Formula; Symmetry; System; Theory; Frequency below which heat is carried in 100 nm grains (50%) [cm-1]; Frequency below which heat is carried in 100 nm grains (90%) [cm-1]
PdGaF6; P-1; at a temperature of 600 K; r2SCAN; 72; 176
Ho(SeO3)Cl; Pnma; at 300 K; r2SCAN; 47; 172